DFT results

TiNd2S5 (Pbam, #55) | DFT (r2SCAN) | unit-cell volume: 339.4 Å³ | number of atoms in the cell: 16 | volume per atom: 21.21 Å³
Ca2Au2Pb (P4/mbm) | DFT-LDA | volume of the conventional unit cell: 233.3 Å³ | number of formula units Z: 2 | volume per atom: 23.33 Å³
Sn2CuAu7Ag (Cm, #8) | DFT (r2SCAN) | unit cell volume (Z = 2): 412.3 Å³ | volume per atom: 18.74 Å³
BiSbTe3 (R3m, #160) | rev-vdW-DF2 | conventional cell volume (hexagonal axes, 15 atoms): 507.4 Å³ | volume per atom: 33.83 Å³
WCrO4 (C2/m, #12) | DFT (r2SCAN) | unit cell volume (Z = 4): 250.6 Å³
AuMgBaSi2 (I-4m2, #119) | MACE-MPA-0 (machine-learned potential) | volume of the conventional unit cell: 223.6 Å³ | number of formula units Z: 2
Al2STe2 (Imm2, #44) | hybrid DFT (HSE06) | conventional cell volume (Z = 2): 297.6 Å³ | volume per atom: 29.76 Å³
Ba4TiSb4 (P-43n) | r2SCAN+rVV10 | unit cell volume: 2894 Å³ | number of formula units Z: 8
SnInCuSe4 (Imma, #74) | r2SCAN+rVV10 | cell volume: 667.5 Å³ | number of atoms in the cell: 28 | volume per atom: 23.84 Å³
Al2ZnO4 spinel (Fd-3m, #227) | WC | unit cell volume: 534.0 Å³ | number of formula units Z: 8
C6H10Br2HgN2S4 (P-1, #2) | r2SCAN+D3(BJ) | volume of the unit cell (Z = 2): 692.9 Å³ | volume per atom: 13.86 Å³
HfC (P-3m1, #164) | DFT (r2SCAN) | conventional cell volume (Z = 10): 253.2 Å³
FeCoK2O4 (I-4, #82) | DFT (r2SCAN) | unit-cell volume: 240.6 Å³ | number of atoms in the cell: 16 | volume per atom: 15.04 Å³
GeSi4C5 (R3m, #160) | rev-vdW-DF2 | unit-cell volume (hexagonal axes): 353.4 Å³ | number of formula units Z: 3
Sc4AgMg2In (R-3m) | DFT (r2SCAN) | volume of the unit cell (hexagonal axes): 525.0 Å³ | number of formula units Z: 3
AuSr2P (R3m, #160) | DFT (PBEsol) | volume of the unit cell (hexagonal axes): 365.4 Å³ | number of formula units Z: 3